DD-r2SCANH with spin-orbit coupling predicts that K3B6O10Br (R3m) (on the r2SCAN structure) has a calculated bandgap energy of 8.6 eV.
DD-RSH-CAM with spin-orbit coupling predicts that Hg2SnSiP4 (I-4) has a calculated bandgap energy of 1.1 eV.
HSE06 gives rhombohedral Se₂V (R3m) a calculated bandgap energy of 0.7 eV.
HSE06+D3(BJ) predicts that orthorhombic BrCl₃Zn₂ (Pmm2) has a calculated bandgap energy of 4.4 eV.
HSE06 predicts that K3Hg2Cl2F5 (I4/mmm) has a calculated bandgap energy of 3.0 eV.
r2SCAN gives ScPtCuAu (I-4m2) a calculated bandgap energy of 0.0 eV.
SCAN predicts that Ga2AlPN2 (P3m1) has a calculated bandgap energy of 0.0 eV.
r2SCAN gives hexagonal AlI₃O₉ (P6₃) a calculated bandgap energy of 4.0 eV.
r2SCAN+U gives tetragonal AlCa₃FeO₁₂SiZr₂ (I4̄2d) a calculated bandgap energy of 3.3 eV.
HSE06 gives CsDySiS4 (P212121) (remark: 4f levels left out) a calculated bandgap energy of 3.9 eV.
HSE06 gives tetragonal Mg₄O₅V (I4/m) a calculated bandgap energy of 3.2 eV.
AM05 gives orthorhombic Si₃Sn₂ (Imma) a calculated bandgap energy of 0.0 eV.